Crystal  Symmetry  Functional  Result
Nb5Al  Cmmm, #65  DFT-r2SCAN  11 component of the elastic stiffness tensor in Voigt notation 216 GPa; 12 component of the elastic stiffness tensor in Voigt notation 143 GPa; 13 component of the elastic stiffness tensor in Voigt notation 135 GPa; 22 component of the elastic stiffness tensor in Voigt notation 233 GPa; 23 component of the elastic stiffness tensor in Voigt notation 134 GPa; 33 component of the elastic stiffness tensor in Voigt notation 228 GPa
CeIn3Cl6  P21/c  r2SCAN+U  energy above the convex hull 41 meV atom⁻¹; calculated density 3.54 g/cm^3